Simulation summary

With PBE+U, we obtain for Cr2 O5 Se1 [C2/m] a volume of the conventional unit cell (Z = 4) of 471.0 Å³ and a volume per atom of 14.72 Å³.

With PBE, we obtain for B2 Mo1 Nb1 [Amm2] a volume of the conventional unit cell of 87.20 Å³, a number of formula units Z of 2 and a volume per atom of 10.90 Å³.

With LDA, we obtain for SrMgGe [F-43m] a volume of the conventional unit cell (Z = 4) of 325.1 Å³.

Calculations on Ag4 Ba1 S4 Se4 Sn2 Sr1 [P2] with PBEsol yield a volume of the conventional unit cell of 400.2 Å³ and a number of formula units Z of 1.

With HSE06, we obtain for Bi1 In1 Pd2 Sn1 [C2/m] a volume of the conventional unit cell (Z = 4) of 449.8 Å³.

Calculations on alpha-quartz GeO2 [P3121] with SevenNet-l3i5 (machine-learned potential) yield a volume of the conventional unit cell (Z = 3) of 129.7 Å³.

With PBEsol, we obtain for GaAlPAs [P3m1] a volume of the conventional unit cell (4 atoms) of 86.04 Å³ and a volume per atom of 21.51 Å³.

Calculations on L12 TiCo3 [Pm-3m] with PBE yield a volume of the conventional unit cell of 46.84 Å³, a number of formula units Z of 1 and a volume per atom of 11.71 Å³.